Computed values

formula & symmetry & case & functional & remark & result & measured \\
\hline
layered hexagonal MoMgN$_2$ & - & - & DFT (PBEsol) & - & entropy at 298.15 K 49.08 J/(mol K) & - \\
orthorhombic BeKP$_3$O$_9$ & P2$_1$2$_1$2$_1$, no. 19 & - & r2SCAN meta-GGA & - & vibrational entropy (50 K) 21 J/(mol K); vibrational entropy (100 K) 66 J/(mol K); vibrational entropy (200 K) 153 J/(mol K); vibrational entropy (298 K) 227 J/(mol K); vibrational entropy (600 K) 406 J/(mol K); vibrational entropy (1000 K) 564 J/(mol K) & - \\
tetragonal Sc$_5$P$_4$O & I4, no. 79 & - & r2SCAN meta-GGA & - & energy above hull 84 meV/atom; cohesive energy 5.58 eV/atom; states at Fermi level 0.20 per eV per atom; unenhanced Sommerfeld coefficient 4.7 mJ/(mol K²); density 3.46 g/cm³ & - \\
Cs2KAlCl6 & #225 & - & r2SCAN meta-GGA & - & lowest optical phonon at the zone centre (negative if imaginary) 34.07 cm⁻¹; mean linear thermal expansion coefficient at 300 K 31.64 10⁻⁶/K; mean Grüneisen parameter at 300 K 1.609; heat capacity at constant pressure at 300 K 246.7 J/(mol K); entropy at 298.15 K 414.9 J/(mol K) & - \\
Cu2SnSe2S & Cmc21 & - & r2SCAN meta-GGA & - & vibrational entropy (50 K) 32.4 J/(mol K); vibrational entropy (100 K) 86.4 J/(mol K); vibrational entropy (200 K) 168.6 J/(mol K); vibrational entropy (298 K) 223.8 J/(mol K); vibrational entropy (600 K) 325.2 J/(mol K); vibrational entropy (1000 K) 400.8 J/(mol K) & - \\
tetragonal strontium hafnium oxide (Sr$_2$HfO$_4$) & P4$_2$/ncm, no. 138 & - & r²SCAN, harmonic & - & vibrational entropy at 298 K by r2SCAN 179.9 J/(mol K); highest phonon at Γ without the LO shift by r2SCAN 822 cm⁻¹; most imaginary phonon (negative, or 0 if there is none) by r2SCAN 0 cm⁻¹; lowest optical phonon at Γ (negative if imaginary) by r2SCAN 44 cm⁻¹; mean phonon frequency by r2SCAN 276 cm⁻¹; zero-point energy by r2SCAN 51.3 meV per atom & - \\
PbLa4Se3 & I4/mmm & - & r²SCAN+rVV10 & - & energy above hull 1 meV/atom; cohesive energy 5.43 eV/atom; states at Fermi level 0.41 per eV per atom; unenhanced Sommerfeld coefficient 7.76 mJ/(mol K²); density 6.86 g/cm³; formation energy with spin-orbit coupling -1.931 eV/atom & - \\
tetragonal titanium niobium carbide (Ti$_4$NbC$_4$) & I4/m, no. 87 & - & r2SCAN meta-GGA & - & energy above hull 41 meV/atom; cohesive energy 7.06 eV/atom; states at Fermi level 0.42 per eV per atom; unenhanced Sommerfeld coefficient 8.82 mJ/(mol K²); density 5.34 g/cm³ & - \\
Fe2AuAl3 & P4/mmm & - & r2SCAN meta-GGA & - & energy above hull 119 meV/atom; cohesive energy 4.16 eV/atom; states at Fermi level 0.47 per eV per atom; unenhanced Sommerfeld coefficient 6.72 mJ/(mol K²); density 8.09 g/cm³; formation energy with spin-orbit coupling -0.243 eV/atom & - \\
W3VSi2C6 & P3m1 & - & PBEsol+DMFT & - & electronic heat capacity coefficient γ 22.81 mJ/(mol K²) & - \\
L12 Pd$_3$V & - & uniaxially strained by +2.25% along [111] & PBEsol+DMFT & not the ground state & electronic heat capacity coefficient γ 73.92 mJ/(mol K²) & - \\
WMoPt2 & P4/mmm & - & DFT (PBEsol) & - & lowest optical phonon at the zone centre (negative if imaginary) 94.56 cm⁻¹; mean linear thermal expansion coefficient at 300 K 8.541 10⁻⁶/K; thermal expansion coefficient across the c axis at 300 K 10.89 10⁻⁶/K; thermal expansion coefficient along the c axis at 300 K 3.841 10⁻⁶/K; mean Grüneisen parameter at 300 K 2.957; heat capacity at constant pressure at 300 K 100.48 J/(mol K) & - \\
rhombohedral Ba-Pt-Ag compound Ba$_3$Pt$_8$Ag & R3m, no. 160 & - & r2SCAN meta-GGA & - & energy above hull 26 meV/atom; cohesive energy 5.20 eV/atom; states at Fermi level 0.62 per eV per atom; unenhanced Sommerfeld coefficient 17.5 mJ/(mol K²); density 14.21 g/cm³; formation energy with spin-orbit coupling -0.625 eV/atom & - \\
LaMg3Ni & P21/m & - & r²SCAN+DMFT at 600 K with a fixed double counting & - & magnetic ions' share of the states at the poorer edge of the gap by DMFT, taken as 0 if there is no gap or a wide band sets it 0.00 %; electronic heat capacity coefficient by DMFT 6.10 mJ/(mol K²) & - \\
monoclinic La$_4$CO$_2$S & P2/m, no. 10 & - & r2SCAN meta-GGA & - & energy above hull 91 meV/atom; cohesive energy 6.15 eV/atom; states at Fermi level 0.34 per eV per atom; unenhanced Sommerfeld coefficient 6.48 mJ/(mol K²); density 6.52 g/cm³ & - \\
amorphous Fe69Ta16C10B5 & - & - & r2SCAN meta-GGA & a learned potential made the glass & vibrational entropy at 300 K 3.32 k_B per atom; zero-point energy 44.3 meV/atom & - \\
hexagonal Ca-Au-Al compound Ca$_4$Au$_9$Al$_{13}$ & P$\bar{6}$m2, no. 187 & - & r2SCAN meta-GGA & - & energy above hull 0.0 meV/atom; cohesive energy 3.94 eV/atom; states at Fermi level 0.34 per eV per atom; unenhanced Sommerfeld coefficient 20.5 mJ/(mol K²); density 7.65 g/cm³; formation energy with spin-orbit coupling -0.674 eV/atom & - \\
V2Se3 & P21/m & (010) surface, 9.8 Å film & PBEsol+DMFT & - & electronic heat capacity coefficient γ 15.785 mJ/(mol K²) & - \\
trigonal TiHf$_3$Se$_5$Te$_3$ & P3m1, no. 156 & - & PBEsol+DMFT & - & electronic heat capacity coefficient γ 5.17 mJ/(mol K²) & - \\
rhombohedral Ga$_4$HgSb$_4$Te & R3m, no. 160 & - & r²SCAN+rVV10 & - & isochoric heat capacity (50 K) 103 J/(mol K); isochoric heat capacity (100 K) 179 J/(mol K); isochoric heat capacity (200 K) 227 J/(mol K); isochoric heat capacity (298 K) 239 J/(mol K); isochoric heat capacity (600 K) 247 J/(mol K); isochoric heat capacity (1000 K) 248 J/(mol K) & - \\
melt-quenched amorphous 78.8SiO$_2$-7.9Al$_2$O$_3$-7.9Y$_2$O$_3$-5.5B$_2$O$_3$ (mol%) & - & - & r²SCAN+rVV10 & a learned potential made the glass & vibrational entropy at 300 K 1.82 k_B per atom; zero-point energy 99.9 meV/atom & - \\
tetragonal lanthanum rhodium iridium antimonide (La$_2$Rh$_4$IrSb$_3$) & P$\bar{4}$m2, no. 115 & - & r2SCAN meta-GGA & - & energy above hull 71 meV/atom; cohesive energy 5.21 eV/atom; states at Fermi level 0.82 per eV per atom; unenhanced Sommerfeld coefficient 19.3 mJ/(mol K²); density 9.84 g/cm³; formation energy with spin-orbit coupling -0.777 eV/atom & - \\
tetragonal Sc-Ru-Ga-Zn compound Sc$_2$Ru$_4$GaZn & P4/mmm, no. 123 & - & PBEsol+DMFT & - & electronic heat capacity coefficient γ 27.744 mJ/(mol K²) & - \\
beta-ZrSi & Cmcm, no. 63 & - & DFT (PBEsol) & - & lowest optical phonon at the zone centre (negative if imaginary) 162.5 cm⁻¹; mean linear thermal expansion coefficient at 300 K 7.129 10⁻⁶/K; mean Grüneisen parameter at 300 K 1.532; heat capacity at constant pressure at 300 K 44.42 J/(mol K); entropy at 298.15 K 47.42 J/(mol K) & ZrSi (phase not stated): linear thermal expansion coefficient = 8.3 10⁻⁶/K \\